Computed values

When hexagonal TlPbSb (space group P-6m2, hexagonal) is calculated with LDA, the conventional cell volume (Z = 1) is 84.15 Å³.
We ran r2SCAN on monoclinic LaY2ScO6 (space group Cm, monoclinic) and found that its conventional cell volume (Z = 2) is 277.1 Å³.
When Ti6Co3Al7 (space group Pmm2) is calculated with EAM (force field), the conventional cell volume (Z = 1) is 255.3 Å³.
We ran PBEsol on monoclinic InGaSe3 (space group C2/m, monoclinic) and found that its conventional cell volume (20 atoms) is 545.3 Å³.
We ran r2SCAN on rhombohedral Mn3FeSi4 (space group R3, rhombohedral) and found that its conventional cell volume (hexagonal axes) is 278.4 Å³ and its number of formula units Z is 3.
When α-diplatinum silicide is calculated with MACE-MPA-0 (a learned potential that was trained on PBE), at its own relaxed structure and not DFT's (remark: in space group Fm-3m), the conventional cell volume (6 atoms) is 93.66 Å³.
When In2GaP3 (space group C2221) is calculated with PBE, the conventional cell volume is 586.5 Å³ and the number of atoms in the cell is 24.
When trigonal CoCuGa2Ge (space group P3m1, trigonal) is calculated with r2SCAN, the conventional cell volume is 70.65 Å³, the number of formula units Z is 1 and the volume per atom is 14.13 Å³.
When K2Sn2O3 (space group I213) is calculated with r2SCAN, the conventional cell volume is 584.6 Å³ and the number of formula units Z is 4.
We ran r2SCAN on K2LiInCl6 (space group P-3m1) and found that its conventional cell volume (Z = 1) is 265.6 Å³.
We ran r2SCAN on trigonal Pd2Fe7 (space group P-31m, trigonal) (remark: doubtful: the cells may be in different spin or electronic states, so their differences needn't come from the stated change) and found that its conventional cell volume (Z = 1) is 116.6 Å³.
We ran PBEsol on rhombohedral Pb2Ge2STe3 (space group R3m, rhombohedral) and found that its conventional cell volume (hexagonal axes, 24 atoms) is 665.4 Å³.
When MoSi2-type Au2Al is calculated with r2SCAN+SOC, the conventional cell volume is 97.59 Å³ and the number of atoms in the cell is 6.
We ran r2SCAN+rVV10 on monoclinic C15H9BrCl2O (space group P2_1, monoclinic) and found that its conventional cell volume is 659.1 Å³, its number of atoms in the cell is 56 and its volume per atom is 11.77 Å³.
We ran r2SCAN on rhombohedral B3As (space group R3, rhombohedral) and found that its conventional cell volume (hexagonal axes, Z = 15) is 654.6 Å³ and its volume per atom is 10.91 Å³.
We ran PBEsol on CuS (space group P63mc) and found that its conventional cell volume is 269.3 Å³, its number of formula units Z is 8 and its volume per atom is 16.83 Å³.
When orthorhombic Na2CdRhF8 (space group Cmmm, orthorhombic) is calculated with r2SCAN, the conventional cell volume (Z = 2) is 340.3 Å³.
When triclinic GeI4Br (space group P-1, triclinic) is calculated with r2SCAN+D4, the conventional cell volume is 508.6 Å³, the number of formula units Z is 2 and the volume per atom is 42.38 Å³.
When In3GaS4 (space group I-42m) is calculated with PBE, the conventional cell volume is 410.6 Å³ and the number of atoms in the cell is 16.
We ran PBE+D3 on ZnSnO2 (space group P4mm) and found that its conventional cell volume (4 atoms) is 67.75 Å³.
We ran PBE on orthorhombic CoPtPdMn (space group Pmmm, orthorhombic) and found that its conventional cell volume is 55.65 Å³ and its number of atoms in the cell is 4.
When rhombohedral Mg3Zn2O5 (space group R-3m, rhombohedral) is calculated with PBE, the conventional cell volume (hexagonal axes) is 295.1 Å³ and the number of formula units Z is 3.
We ran PBE+U on monoclinic Na2Fe2O3F2 (space group C2/m, monoclinic) and found that its conventional cell volume is 561.2 Å³ and its number of formula units Z is 4.
We ran PBE on Pt5Pd2NiSi8 (space group Pm) and found that its conventional cell volume is 238.8 Å³ and its number of formula units Z is 1.
We ran PET-OMAD-S (machine-learned potential) on cubic MgZrAuAg (space group F-43m, cubic) and found that its conventional cell volume (16 atoms) is 293.1 Å³.
When cubic Sr6Pb2SO (space group Fm-3m, cubic) is calculated with LDA, the conventional cell volume (Z = 4) is 1181 Å³.
When rhombohedral Zn2ZrS4 (space group R-3m, rhombohedral) is calculated with r2SCAN+rVV10, the conventional cell volume (hexagonal axes, 21 atoms) is 452.1 Å³.
When TaTi2Ni2Si3 (space group Pm) is calculated with LAK, the conventional cell volume is 114.7 Å³, the number of atoms in the cell is 8 and the volume per atom is 14.34 Å³.
We ran r2SCAN on orthorhombic lithium strontium germanate (Li2SrGeO4) (space group Pmn2_1, orthorhombic) and found that its conventional cell volume (16 atoms) is 194.4 Å³.
We ran r2SCAN on trigonal FePd2Al3 (space group P-3m1, trigonal) (remark: not the ground state) and found that its conventional cell volume (Z = 1) is 81.55 Å³.
We ran PBEsol on cubic BaPbFeBiO6 (space group F-43m, cubic) and found that its conventional cell volume is 552.7 Å³ and its number of formula units Z is 4.
When monoclinic CaSn(CO3)2 (space group P2_1, monoclinic) is calculated with r2SCAN, the conventional cell volume is 254.0 Å³ and the number of atoms in the cell is 20.